[r²SCAN] orthorhombic YMgInS4 in #74, T/K = 600: phononic part of the thermal conductivity for heat flow along the crystallographic a axis = 3.2 W/mK, κL along b = 3.2 W/mK, κph ∥ c = 2.9 W/mK
[r²SCAN+rVV10] orthorhombic CsLuMnS3 in #63: Cs 5p electron count per atom (filled states) = 6.0, cesium 5p band centre (filled states only, valence band top at zero) = -8.04 eV, Lu 5d electron count per atom (filled states) = 2.0, Lu 4f electron count per atom (filled states) = 14, lutetium 4f band centre (filled states only, valence band top at zero) = -4.11 eV, Mn 3d electron count per atom (filled states) = 5.4